BiSe2 (bismuth selenide) (Ibam, #72) by DFT (LDA) → cell volume 652.3 Å³, number of formula units Z 8
Rb4Cu4Br7Cl4 (P4/mmm, #123) by r²SCAN+rVV10 → unit cell volume 500.1 Å³, number of atoms in the cell 19
Li3NdBi2S6 (C2/m) by DFT-r2SCAN → cell volume 523.7 Å³, number of formula units Z 2
Mn2Fe3Pt2Ni intermetallic (Pmm2, #25) by DFT-HSE06 (remark: not the ground state; doubtful: it relaxed to a cell whose proportions differ from the given one's by over 8%) → conventional cell volume 112.9 Å³, number of atoms in the cell 8
Li2GeS3 (Cmc21, #36) by DFT-r2SCAN → volume of the conventional unit cell 490.3 Å³, number of atoms in the cell 24, volume per atom 20.43 Å³
Nb3Mo4 (R-3m) by DFT-r2SCAN → volume of the conventional unit cell (hexagonal axes, 21 atoms) 347.8 Å³
MgHgS2 (magnesium mercury sulfide) (R-3m, #166) by DFT (LDA) → volume of the conventional unit cell (hexagonal axes) 279.0 Å³, number of formula units Z 3
Au3Ag2In (P-6m2) by DFT-r2SCAN → unit cell volume 110.1 Å³, number of formula units Z 1, volume per atom 18.35 Å³
Cs2GeI4 (Fmm2, #42) by r²SCAN+rVV10 → unit cell volume (28 atoms) 1293 Å³
Ge4S2SeTe (Pmmm) by DFT-PBEsol (remark: doubtful) → unit-cell volume 171.1 Å³, number of formula units Z 1, volume per atom 21.39 Å³
SrPd4O8 (R-3m) by DFT-r2SCAN → volume of the conventional unit cell (hexagonal axes) 589.3 Å³, number of atoms in the cell 39
3R-InSe by PET-OMAD-S+D3(BJ) (machine-learned potential) → cell volume (hexagonal axes, Z = 6) 327.7 Å³
Ba6NiAu2 intermetallic (Pnnm, #58) by DFT-r2SCAN → unit cell volume (18 atoms) 846.2 Å³, volume per atom 47.01 Å³
CaLaCrMoO6 (Pc, #7) by DFT-r2SCAN → unit cell volume (Z = 2) 237.4 Å³
Hg2Pb2SSeTe2 (Cmm2) by PET-OMAD-S (machine-learned potential) → unit-cell volume 563.7 Å³, number of formula units Z 2
Ra4CuAsS3 (P63/mmc, #194) by DFT-r2SCAN → conventional cell volume 594.2 Å³, number of atoms in the cell 18, volume per atom 33.01 Å³
GaSb (gallium antimonide) (P2/m, #10) by DFT-r2SCAN → volume of the conventional unit cell (2 atoms) 47.77 Å³
MnFe3Al4 intermetallic (I4/mmm, #139) by DFT-r2SCAN → conventional cell volume 205.3 Å³, number of formula units Z 2, volume per atom 12.83 Å³
Li2MgO2 (lithium magnesium oxide) (Fdd2, #43) by r²SCANh → unit cell volume 391.6 Å³, number of atoms in the cell 40
MgB2O4 (Pbcn) by r²SCAN+rVV10 → unit cell volume 267.4 Å³, number of atoms in the cell 28, volume per atom 9.550 Å³
In7P2AsSb4 (R3m, #160) by PET-MAD-S 1.6 (machine-learned potential) → cell volume (hexagonal axes, 42 atoms) 1310 Å³
Rb5Co2F12 (rubidium cobalt fluoride) (P4/m, #83) by r²SCAN+U → unit cell volume (19 atoms) 341.2 Å³
Hg2SeTe (P2, #3) by MACE-MPA-0 (machine-learned potential) → volume of the unit cell 384.4 Å³, number of formula units Z 3
Hf2ZrCrN2 (hafnium zirconium chromium nitride) (Amm2, #38) by HISS (remark: doubtful) → unit cell volume 175.9 Å³, number of atoms in the cell 12